We ran DFT (LDA) on trigonal Zr<sub>3</sub>Se<sub>2</sub>Te<sub>4</sub> (space group #164) ((0001) biaxial strain, ε = -2.25%) (remark: doubtful) and found that its energy relative to the unstrained cell is 9.099 meV/atom.

We ran DFT (r2SCAN) on CdMgSSe (space group P3m1) and found that its lowest optical phonon at the zone centre (negative if imaginary) is 25.84 cm⁻¹.

We ran DFT (r2SCAN) on cubic HfRuIrGa (space group #216) (absolute temperature 600 K) and found that its frequency below which heat is carried (50%) is 90 cm-1 and its frequency below which heat is carried (90%) is 169 cm-1.

When orthorhombic Cs<sub>2</sub>HfO<sub>3</sub> (space group #63) is calculated with DFT (r2SCAN), the volume is 21.5 Å³ per atom.

When trigonal SrZn<sub>7</sub>O<sub>8</sub> (space group #156) (same cell size and shape as CaZn<sub>7</sub>O<sub>8</sub>) is calculated with hybrid DFT (HSE06), the calculated smallest direct gap is 2.708 eV.

When monoclinic ordered Cs<sub>0.5</sub>K<sub>0.5</sub>SbO<sub>2</sub> (space group #5) is calculated with AM05 (remark: doubtful: it relaxed to a cell whose proportions differ from the given one's by over 8%), the volume is 23.1 Å³ per atom.

When cubic V<sub>3</sub>Te (space group #223) is calculated with DFT (r2SCAN), the magnetic moment is 0.00 μB per atom.

When a Se interstitial in orthorhombic KCuZrSe<sub>3</sub> (space group #63) (in the growth environment that most promotes this defect) is calculated with r²SCAN with HSE06 band edges, the formation energy with Fermi level at valence band top (charge 0) is 1.54 eV.

We ran r²SCAN+rVV10 on an orthorhombic NbB(010)/cubic CoAl(110) stack and found that its work of separation is 4.37 J/m², its shortest distance across is 2.49 Å and its contact potential is -0.70 eV.

We ran HSE06 + spin-orbit coupling on the junction between Ge<sub>1−x</sub>Sn<sub>x</sub> (x = 0.0625) and In<sub>0.375</sub>Al<sub>0.625</sub>P<sub>0.8125</sub>Sb<sub>0.1875</sub>, pseudomorphic on GaAs(110) (remark: this method failed a lab check: barrier for electrons) and found that its electron barrier from the first layer into the second is 0.103 eV.

When La incorporated on the Hf sublattice complexed with La incorporated on the Hf sublattice in monoclinic hafnium oxide (space group #14) is calculated with hybrid DFT (HSE06) (remark: the host may rearrange around La_Hf–La_Hf(0)), the metastable transition level above valence band (0/-1) is 1.42 eV and the metastable transition level below conduction band (0/-1) is 4.27 eV.

We ran DFT (r2SCAN) on hexagonal Ti<sub>4</sub>CuC<sub>3</sub> (space group #194) (treated as non-magnetic) and found that its formation energy is -0.75 eV per atom.

When trigonal Ba<sub>3</sub>Bi<sub>2</sub> (space group #164) is calculated with DFT (PBEsol), the lowest optical phonon at the zone centre (negative if imaginary) is 48.52 cm⁻¹.

When triclinic C<sub>13</sub>H<sub>10</sub>CdCl<sub>2</sub>N<sub>6</sub> (space group #2) is calculated with r²SCAN+rVV10, the energy above hull is 182 meV/atom, the cohesive energy is 5.03 eV/atom and the density is 2.00 g/cm³.

When Lu6NpO12 (space group R-3) is calculated with DFT (r2SCAN), the magnetisation is 0.046 T.

We ran N12 on trigonal Cd<sub>2</sub>OSe (space group #156) (at a pressure of 1 GPa) (remark: without LO-TO splitting) and found that its highest zone-center phonon is 413 cm⁻¹.

When orthorhombic ZrZnPbAl (space group #47) is calculated with PET-OMat-S (machine-learned potential), the volume is 20.0 Å³ per atom.

When rhombohedral La<sub>4</sub>ZrN<sub>4</sub> (space group #166) is calculated with hybrid DFT (HSE06), the calculated band gap is 0.00 eV.

When a neutral N-site vacancy in monoclinic GaAl<sub>2</sub>N<sub>3</sub> (space group #8) is calculated with DFT (r2SCAN), the change of the net moment by a vacancy is 1 μB.

We ran r²SCAN+rVV10 on orthorhombic ordered K<sub>2</sub>CuSb<sub>0.5</sub>As<sub>0.5</sub> (space group #38) (absolute temperature 300 K) and found that its cubic forces at classical thermal displacements percent of harmonic is 26, its four phonon percent of heat carrying phonons scattering is 9 and its tunnelling percent of conductivity is 12.

When half-Heusler MnNiSb (space group F-43m) is calculated with DFT (PBE), the longitudinal speed of sound is 4.85 km/s, the transverse speed of sound is 2.57 km/s and the Debye temperature is 331 K. In experiments on it, the Debye temperature is 312 K (bulk, from wave vector dependent scattering, inelastic neutron scattering).

We ran DFT (r2SCAN) on hexagonal Ba<sub>4</sub>Zn<sub>3</sub>F<sub>14</sub> (space group #189) and found that its electron effective mass is 0.60 electron masses.

When MnCu2NiTe4 (space group P-42m) is calculated with hybrid DFT (HSE06), the calculated band gap is 0.00 eV.

We ran DFT (r2SCAN) on Ca4YAg5 (space group P4/mmm) and found that its mean Bader charge (Ca) is 1.34 e, its mean Bader charge (Y) is 1.60 e and its mean Bader charge (Ag) is -1.39 e.